First-principles data

r2SCAN run on Zn3Ni4Ta [P4/mmm] finished: energy above the ground-state hull = 38 meV/atom, E_coh per atom = 4.11 eV/atom, density of states at the Fermi level = 0.50 per eV per atom, bare Sommerfeld coefficient = 9.44 mJ/(mol K²), density ρ = 10.42 g cm⁻³, formation enthalpy with spin-orbit coupling = -0.236 eV/atom
r2SCAN run on RhCoSrGe2 [I-4m2] finished: energy above the ground-state hull = 30 meV/atom, E_coh per atom = 4.52 eV/atom, density of states at the Fermi level = 0.29 per eV per atom, bare Sommerfeld coefficient = 3.40 mJ/(mol K²), density ρ = 7.14 g cm⁻³